We ran DFT (PBE) on LaBiS3 [Pnma] and found that its net magnetic moment is 0.00 μB/formula unit. When NiPd2Pt2 [R-3m] is calculated with r2SCAN meta-GGA, the net magnetic moment is 2.35 μB/formula unit. We ran r2SCAN+rVV10 on tetragonal Mg2K2AsP [P4/nmm] and found that its net magnetic moment is 0.00 μB/formula unit. When BaZnO2 [P3121] is calculated with DFT (PBE), the net magnetic moment is 0.00 μB/formula unit. When cubic CoMnTe [F-43m] is calculated with HSE06 hybrid DFT, the net magnetic moment is 4.00 μB/formula unit. We ran r2SCAN meta-GGA on KAuTe [P-6m2] and found that its net magnetic moment is 0.00 μB/formula unit. When B2 MnPd [Pm-3m] is calculated with DFT (PBEsol) (remark: not the ground state), the net magnetic moment is 4.46 μB/formula unit. We ran r2SCAN meta-GGA on orthorhombic Al2CoY [Cmcm] and found that its net magnetic moment is 0.00 μB/formula unit. We ran DFT-LDA on infinite-layer NiLaO2 (remark: in its own antiferromagnetic order) and found that its net magnetic moment is 0.00 μB/formula unit. When Al2Te2S [C2221] is calculated with r2SCAN+rVV10, the net magnetic moment is 0.00 μB/formula unit. We ran r2SCAN+rVV10 on rhombohedral W2Te3 [R-3] and found that its net magnetic moment is 0.00 μB/formula unit. When orthorhombic CuGeAsTe [I2_12_12_1] is calculated with HSE06 hybrid DFT, the net magnetic moment is 0.00 μB/formula unit. When tetragonal SnInCuSe4 [I-4] is calculated with r2SCAN+rVV10, the net magnetic moment is 0.00 μB/formula unit. We ran mBEEF on tetragonal Mn2La3O7 [I4/mmm] (remark: another spin order may be lower) and found that its net magnetic moment is 8.96 μB/formula unit. We ran HSE06+D3 on tetragonal AgLiCs2Te2 [P-4m2] and found that its net magnetic moment is 0.00 μB/formula unit. When trigonal AlTaTiC [P-3m1] is calculated with r2SCAN meta-GGA, the net magnetic moment is 0.00 μB/formula unit. When monoclinic MgPbCl6 [C2] is calculated with r2SCAN+rVV10, the net magnetic moment is 0.00 μB/formula unit. When tetragonal NiU2C3 [P4/nmm] is calculated with r2SCAN meta-GGA, the net magnetic moment is 3.68 μB/formula unit. When I-AuBr [I4_1/amd] is calculated with r2SCAN+rVV10, the net magnetic moment is 0.00 μB/formula unit. We ran r2SCAN meta-GGA on orthorhombic GaNb6Ca [Cmcm] and found that its net magnetic moment is 0.00 μB/formula unit. We ran r2SCAN+U on monoclinic KBaMnFeVO9P [C2/m] and found that its net magnetic moment is 0.00 μB/formula unit. We ran r2SCAN+D4 on rhombohedral Bi4Te3Se3 [R3m] and found that its net magnetic moment is 0.00 μB/formula unit. When Ag2ZnCoTeO6 [C2] is calculated with HSE06 hybrid DFT (remark: another spin order may be lower), the net magnetic moment is 3.00 μB/formula unit. When Heusler InAu2Tb is calculated with DFT-LDA (remark: other calculations of this phase find no net moment), the net magnetic moment is 5.90 μB/formula unit.